{"formula": "Ag4TeS5", "sg": "I4/m", "case": "(001) surface", "xc": "r2SCAN", "electron work function [eV]": 4.9}
{"formula": "(111)-oriented CrB-type TaB surface", "xc": "r2SCAN", "electron work function [eV]": 4.3, "experimental value": "TaB (Cmcm): work function 2.9 eV"}
{"formula": "(101̄1)-oriented YMn₆Ge₆ surface", "sg": "P6/mmm, #191", "case": "3.9 Å thin film", "xc": "PBEsol", "electron work function [eV]": 4.6}
{"formula": "(001)-oriented YPd₂Ge₂ surface", "sg": "I4/mmm, #139", "case": "Ge termination above 2 Pd", "xc": "r2SCAN", "electron work function [eV]": 4.5}
{"formula": "CaCu5-type YCu5", "sg": "P6/mmm", "case": "(11-21) surface", "xc": "r2SCAN", "electron work function [eV]": 3.9}
{"formula": "(110)-oriented Sc₃SnC surface", "sg": "Pm3̄m, #221", "xc": "r2SCAN+rVV10", "electron work function [eV]": 2.7}
{"formula": "Sr2AuAl", "sg": "R3m", "case": "(11-20) surface, 6.7 Å film", "xc": "PBEsol", "electron work function [eV]": 3.1}
{"formula": "W7Mo", "sg": "Im-3m", "case": "(110) surface, ending in W3Mo over 4 W", "xc": "r2SCAN", "electron work function [eV]": 4.8}
{"formula": "(100)-oriented Ca₃Hf₅Zr₂N₁₀ surface", "sg": "C2/m, #12", "xc": "r2SCAN", "electron work function [eV]": 1.4}
{"formula": "(100)-oriented In₄GeS₃ surface", "sg": "I4/mmm, #139", "xc": "r2SCAN", "electron work function [eV]": 4.2}
{"formula": "(0001)-oriented Ta₂Ga₄C₅ surface", "sg": "R3̄m, #166", "xc": "r2SCAN", "electron work function [eV]": 3.4}
{"formula": "(112̄0)-oriented CrRh₃ surface", "sg": "P6̄m2, #187", "case": "5.3 Å thin film", "xc": "HSE06", "electron work function [eV]": 4.5}
{"formula": "(001)-oriented ZnVO₃ surface", "sg": "Pnma, #62", "case": "5.0 Å thin film", "xc": "PBEsol", "electron work function [eV]": 4.4}
{"formula": "Sc2Zn2Sn", "sg": "P4/mbm", "case": "(100) surface, 13.6 Å film", "xc": "r2SCAN", "electron work function [eV]": 3.5}
{"formula": "(111)-oriented MnP-type NiGe surface", "case": "spin-unpolarized", "xc": "r2SCAN", "electron work function [eV]": 4.7}
{"formula": "Y2NiIn", "sg": "P4/mmm", "case": "(110) surface, 12.0 Å film", "xc": "PBEsol", "electron work function [eV]": 3.4}